BiSbScFeO6 (space group R3, No. 146) by WC (remark: another spin order may be lower) → total spin moment per formula unit 5.0 μB
NaBiTi2O6 (space group I4mm) by r²SCAN+rVV10 → total spin moment per formula unit 0.00 μB